First-principles data

r²SCAN with HSE06 band edges predicts that the N_O defect in Ba3Ti2O7 (#42) (Wyckoff 16e, x = 0.24, y = 0.09, z = 0.27) has a transition level above valence band (0/-1) of 1.74 eV and a transition level below conduction band (0/-1) of 2.13 eV.